Formula & Space group & Theory & Remark & Enthalpy of formation [eV per atom] \\
\hline
SnPt$_2$Cr & Fm$\bar{3}$m & MACE-MPA-0 (machine-learned potential) & not the ground state & -0.23 \\
Pd$_3$Rb$_2$S$_4$ & Fddd & r2SCAN+rVV10 & - & -0.85 \\
MnBaPF & P4/nmm & WC & - & -2.00 \\
ScIn2Al & P4/mmm & r2SCAN & - & -0.37 \\
FeZrScSiGe & Cm & MS0 & doubtful: it includes the strain energy of another functional's geometry & -0.68 \\
La$_4$BaS$_6$ & Cmcm & r2SCAN+rVV10 & - & -2.46 \\
ordered Sn$_{0.4}$Ge$_{0.3}$Si$_{0.3}$ & Imm2 & LDA & - & 0.10 \\
SnBa$_2$O$_4$ & Fddd & SevenNet-l3i5 (machine-learned potential) & - & -2.27 \\
Zn$_2$HgCdTe$_4$ & P$\bar{4}$2m & HSE06 & - & -0.52 \\
Co$_4$La & I4/mmm & r2SCAN & - & 0.06 \\
Hf2ZrC2 & C2/m & r2SCAN & - & -0.92 \\
Zn$_3$CdS$_3$Se & R3m & HSE06 & - & -0.88 \\
Cd$_2$KRbCl$_4$Br$_2$ & I4/mmm & AM05 & - & -1.32 \\
Cu$_2$SrCs$_3$Br$_9$ & P$\bar{3}$m1 & r2SCAN+rVV10 & - & -1.46 \\
In$_6$Pd$_5$ & Immm & r2SCAN & - & -0.54 \\
AgYBr$_2$Cl$_2$ & Cmmm & HSEsol & - & -1.70 \\
Bi$_2$Sn$_2$RbCs & Cm & vdW-DF & doubtful: it includes the strain energy of another functional's geometry & -0.39 \\
Zn$_{17}$HfLa & R3m & r2SCAN & - & -0.20 \\
MgNa$_4$Ge$_2$S$_6$ & C2 & r2SCAN & - & -1.15 \\
Zr3S4 & Cmmm & r2SCAN & - & -1.81 \\
Na2BaSiS4 & I-42m & r2SCAN+rVV10 & - & -1.54 \\
GaNi$_6$Ta & P4/mmm & PBEsol & - & -0.40 \\
Li2AgSn & F-43m & r2SCAN & - & -0.37 \\
pyrite-type RhSe$_2$ & - & BLYP & - & -0.30 \\